Crystal & Space group & Method & Remark & Total spin moment [μB per formula unit] \\
\hline
HfNb2Mo & Immm, #71 & r2SCAN meta-GGA & - & 0.00 \\
CsAc2CuTeSe3 & Cmcm, #63 & r2SCAN meta-GGA & - & 0.00 \\
BiSc7S5 & Cmcm, #63 & r2SCAN+rVV10 & - & 0.00 \\
MoMnC & P4/mmm, #123 & r2SCAN meta-GGA & - & 0.00 \\
CuHgSCl & Pmma, #51 & HSE06+D3 & - & 0.00 \\
Na2AgBi & P63/mmc, #194 & r2SCAN+rVV10 & - & 0.00 \\
ZnMo6N6 & Fm-3m, #225 & r2SCAN meta-GGA & - & 0.00 \\
Ba2CeMoS6 & P4/mmm, #123 & LAK & doubtful; another spin order may be lower & 2.00 \\
Mn3RhAs4 & P2/m, #10 & r2SCAN meta-GGA & - & 11.74 \\
ZrTi16Fe15 & Fm-3m, #225 & r2SCAN meta-GGA & - & 5.00 \\
TiAg3 & P4/nmm, #129 & r2SCAN meta-GGA & - & 0.00 \\
MnPt2AsF3 & P-1, #2 & r2SCAN+rVV10 & the magnetic order is undecided & 4.17 \\
C22H12N6NiS4 & P-1, #2 & r2SCAN+rVV10 & - & 0.00 \\
Cs3NiCoO5 & P3m1, #156 & r2SCAN meta-GGA & the magnetic order is undecided & 2.0 \\
TlInO2Cl2 & Pmm2, #25 & r2SCAN meta-GGA & - & 0.00 \\
MnMo7 & P4/mmm & r2SCAN meta-GGA & another spin order may be lower & 2.30 \\
Mn6GaBi & P-6m2, #187 & DFT (PBEsol) & another spin order may be lower & 10.91 \\
Ti2Te3 & Cm & DFT (PBEsol) & the magnetic order is undecided & 0.16 \\
K2Zn3RuF12 & R-3m & r2SCAN meta-GGA & - & 2.00 \\
BaZnO2 & Pnma, #62 & r2SCANh & - & 0.00 \\
TaMoO4 & I41md & r2SCAN+U & - & 0.00 \\
Ir5Ni4 & I4/mmm, #139 & r2SCAN meta-GGA & another spin order may be lower & 5.07 \\
YZr4N6 & Cmcm, #63 & r2SCAN meta-GGA & - & 0.00 \\
Zn3Te2S & P3m1 & r2SCAN+rVV10 & - & 0.00 \\
RhCo6Pt & P4/mmm, #123 & DFT (PBEsol) & - & 11.42 \\
TlAl31N32 & P-43m, #215 & r2SCAN meta-GGA & - & 0.00 \\
wurtz-stannite Ag2HgGeS4 & Pmn21 & r2SCAN+rVV10 & - & 0.00 \\
FeCrO(PO4) & Pnma, #62 & r2SCAN+U & - & 1.00 \\
Gd2CoIrB4 & Pmn21, #31 & r2SCAN+rVV10 & - & 0.00 \\
Ag3AsS4 & Pmn21 & r2SCAN meta-GGA & - & 0.00 \\
Fe5O8 & P43212, #96 & r2SCAN+U & - & 4.00 \\
CsNaFeO3 & C2/c, #15 & r2SCAN+U & - & 0.00 \\